Simulation summary

r2SCAN gives ZrSc₄O (space group C2/c, monoclinic) (remark: the magnetic order is undecided) a total magnetic moment per formula unit of 0.00 μB.
HSEsol gives tantalum trichloride (space group C2/m, monoclinic) a total magnetic moment per formula unit of 0.00 μB.
r2SCAN gives NaMnPaS4 (space group Imma) a total magnetic moment per formula unit of 0.00 μB.
r2SCAN predicts that Au₂Pd₆Ni (space group Fmmm, orthorhombic) has a total magnetic moment per formula unit of 2.27 μB.
r2SCAN predicts that InBa₂BS₅ (space group Pmc2₁, orthorhombic) has a total magnetic moment per formula unit of 0.00 μB.
r²SCAN+U gives Mo₂V₂O₁₁ (space group C2/m, monoclinic) a total magnetic moment per formula unit of 0.00 μB.
PBE predicts that TbBeSi2 (space group Cmcm) (remark: 4f moments left out) has a total magnetic moment per formula unit of 0.00 μB.
r2SCAN gives AlPd₂Mg₂ (space group I4/mmm, tetragonal) a total magnetic moment per formula unit of 0.00 μB.
r²SCANh gives ZnNd₂BaS₅ (space group I4/mcm, tetragonal) (remark: 4f moments left out) a total magnetic moment per formula unit of 0.00 μB.
r2SCAN predicts that Al₂Cr₃Si₄ (space group C2, monoclinic) has a total magnetic moment per formula unit of 2.00 μB.
r²SCAN+rVV10 gives barium thiosilicate (space group P2₁/m, monoclinic) a total magnetic moment per formula unit of 0.00 μB.
r2SCAN predicts that Fe₂Mn₂La₃Si₄ (space group I4̄m2, tetragonal) has a total magnetic moment per formula unit of 2.61 μB.
r²SCAN+U predicts that CoCu₈Ba₁₅O₂₄ (space group P1, triclinic) has a total magnetic moment per formula unit of 0.00 μB.
r2SCAN predicts that Zn₂GeS₄ (space group I4̄, tetragonal) has a total magnetic moment per formula unit of 0.00 μB.
r2SCAN predicts that MoSnO₄ (space group P2₁3, cubic) has a total magnetic moment per formula unit of 0.00 μB.
r2SCAN predicts that CaMn2O4 (space group Fddd) has a total magnetic moment per formula unit of 0.00 μB.
PBEsol gives In₁₁S₁₆ (space group R3̄m, rhombohedral) a total magnetic moment per formula unit of 0.00 μB.
optB86b-vdW gives Sr₂BN₂Br (space group R3̄m, rhombohedral) a total magnetic moment per formula unit of 0.00 μB.
r²SCAN+rVV10 predicts that AuAgCs₂Cl₆ (space group P4/mbm, tetragonal) has a total magnetic moment per formula unit of 0.00 μB.
TM predicts that Pt₆MoCr (space group P6̄m2, hexagonal) (remark: another spin order may be lower) has a total magnetic moment per formula unit of 2.98 μB.
r²SCAN+rVV10 predicts that CsKPuBr6 (space group P-31c) has a total magnetic moment per formula unit of 4.00 μB.
r²SCAN+rVV10 gives Cs2InGaBr6 (space group Fm-3m) a total magnetic moment per formula unit of 0.00 μB.
PBE gives Ni₂DySi₂ (space group I4/mmm, tetragonal) (remark: 4f moments left out) a total magnetic moment per formula unit of 0.00 μB.
optB88-vdW gives CoPd2Ni (space group P2/m) a total magnetic moment per formula unit of 3.16 μB.
r2SCAN gives YIr2Si2 (space group I4/mmm) a total magnetic moment per formula unit of 0.00 μB.
r²SCAN+rVV10 gives PuZnRbTe₃ (space group Cmcm, orthorhombic) a total magnetic moment per formula unit of 5.00 μB.
r²SCAN+rVV10 gives PtSiS (space group P2₁3, cubic) a total magnetic moment per formula unit of 0.00 μB.
r2SCAN predicts that WCo3 (space group P-6m2) has a total magnetic moment per formula unit of 0.00 μB.
r2SCAN predicts that InYNa₂Se₄ (space group P2/c, monoclinic) has a total magnetic moment per formula unit of 0.00 μB.
r2SCAN gives OsFeSi₂ (space group P4/mmm, tetragonal) a total magnetic moment per formula unit of 0.00 μB.
HSE06 gives Nd4Ga2O9 (space group P21/c) (remark: 4f moments left out) a total magnetic moment per formula unit of 0.00 μB.
HSE06 gives AlVO3 (space group R-3) a total magnetic moment per formula unit of 0.00 μB.